Computed values

formula & symmetry & case & functional & remark & result \\
\hline
orthorhombic ordered Ge$_{0.125}$Si$_{0.875}$ & Pmm2 & +3% strain applied along the [001] axis & GAM & - & cell volume per atom 20.7 A^3/atom \\
orthorhombic Ba$_{2}$CuZrSe$_{5}$ & Cmc2$_{1}$ & - & HSE06 hybrid DFT & - & calculated E$_{g}$ 0.00 eV \\
tetragonal BiNiTaO$_{6}$ & P4$_{2}$nm & - & r2SCAN+U & - & average partial charge on bismuth by Bader partitioning 2.67 e; average partial charge on nickel by Bader partitioning 1.41 e; average partial charge on tantalum by Bader partitioning 3.06 e; average partial charge on oxygen by Bader partitioning -1.19 e \\
orthorhombic In$_{2}$SnO$_{5}$ & Cmcm & interstitial In (In$_{i}$) & r2SCAN with HSE06 band edges & further charges may be stable & E(3+/2+) - E$_{VBM}$ 2.79 eV; E$_{CBM}$ - E(3+/2+) 0.13 eV \\
Y2ZnSnO6 & C2/m & at 7.5 GPa & HSE06 hybrid DFT & - & calculated E$_{g}$ 4.64 eV \\
TaSb$_{2}$ (001)/Cu$_{3}$Al (100) & - & - & r2SCAN+rVV10 & - & ideal work of separation (W$_{sep}$) 2.74 J m⁻²; minimum interfacial distance 2.46 Å; work function difference (film minus the substrate) -1.16 eV \\
YAl7N8 & Cm & - & r2SCAN meta-GGA & signs depend on the cell's orientation & e11 coefficient 1.57 C/m²; e12 coefficient -0.60 C/m²; e13 coefficient -0.58 C/m²; e15 coefficient 0.06 C/m²; e24 coefficient 0.30 C/m²; e26 coefficient -0.38 C/m² \\
La3PtGe2 & Pnma & - & r2SCAN meta-GGA & - & ΔE$_{f}$ -1.05 eV/atom \\
YbPdH3 & Pm-3m & - & r2SCAN meta-GGA & - & elastic tensor component C$_{11}$ 173 GPa; elastic tensor component C$_{12}$ 74.3 GPa; elastic tensor component C$_{44}$ 39.6 GPa \\
HfCuAl & Immm & - & EV93 & - & calculated E$_{g}$ 0.00 eV \\
orthorhombic NbO(N$_{2}$H$_{6}$)F$_{5}$·H$_{2}$O & Pnma & - & r2SCAN+rVV10 shifted to the HSE06 gap & - & n$_{∞}$ 1.60; electronic part of the relative permittivity (ε$_{el}$) 2.55; real part of the complex refractive index at 589 nm 1.61; optical birefringence (λ → ∞) 0.047; Δn(589 nm) 0.051; ν$_{d}$ 59 \\
rhombohedral LaNi$_{2}$Ge & R$\bar{3}$m & - & r2SCAN meta-GGA & - & 5d orbital population per La atom (occupied states) 2.2; E$_{F}$-referenced center of mass of the occupied La 5d partial DOS -2.42 eV; 4f orbital population per La atom (occupied states) 0.2; E$_{F}$-referenced center of mass of the occupied La 4f partial DOS -1.72 eV; 3d orbital population per Ni atom (occupied states) 8.9; E$_{F}$-referenced center of mass of the occupied Ni 3d partial DOS -2.03 eV \\